Task: estimate the AFQMC on cohesion (against r²SCAN) result for monoclinic Cd1 K1 Na1 O2 in #15.
Answer: AFQMC correction to E_coh -0.01 eV atom⁻¹